compound & space group & system & method & result \\
\hline
strontium fluorapatite (Sr5(PO4)3F) & - & for T = 300 K & r²SCAN & frequency at 50% cumulative lattice thermal conductivity 44 cm^-1; frequency at 90% cumulative lattice thermal conductivity 143 cm^-1 \\
NiVO(PO4)2 & Pnma & - & r²SCAN+U & conduction-band density-of-states effective mass 16 m_0; effective density of states in the conduction band at 300 K 1.6e+21 cm⁻³; energy separation to the next conduction band of the same spin 0.00 eV; hole effective mass 6.8 m_0; mh* (DOS) 6.0 m_0; effective density of states at the valence band edge at 300 K 3.7e+20 cm⁻³ \\
GdPd2Ge2 & Fmmm & - & r²SCAN & N(E) within ~0.4 eV of EF 0.497 states/eV per atom; spin polarization near the Fermi level -8.87 %; Hill shear modulus 40.97 GPa; Young's modulus (Voigt–Reuss–Hill average) 110.5 GPa; largest atomic spin magnetic moment 7.143 Bohr magnetons; ν (Hill average) 0.348 \\
LaY3O6 & Ia-3 & N in an interstitial position & the study of a defect (r²SCAN, against HSE06's band edges) & formation energy of the defect with the Fermi level at mid-gap, under growth conditions that favour it 4.74 eV; energy to form the interstitial from its elemental reservoir at a mid-gap Fermi level 3.71 eV \\
LaNpBr6 & P-6 & - & r²SCAN+U & Np magnetic moment 3.85 Bohr magnetons \\
Ag2HgGeTeSe3 & P1 & (100) face & r²SCAN & surface formation energy 0.22 J/m^2 \\
Co3Cu & P4/mmm & - & PBEsol+DMFT & largest local d moment surviving at long times in the paramagnet 0.815 Bohr magnetons; largest unscreened (instantaneous) d-shell local moment 1.610 Bohr magnetons; quasiparticle mass enhancement 2.293 \\
Mg4Pd2Sn5 & P2/m & - & r²SCAN & ωp 5.97 eV; rms electron group velocity at EF 9.00 ×10⁵ m/s; ρλ 13.8 ×10⁻¹⁶ Ω m²; minimum plasma energy ħω_p 4.60 eV; highest plasma frequency ωp in any direction 7.71 eV; ρ0λ along the best axis 9.73 ×10⁻¹⁶ Ω m² \\